Computed values

compound; symmetry; theory; conventional cell volume [Å³]; number of atoms in the cell
PdCo₈; I4/mmm; GGA-PBEsol; 197.2; 18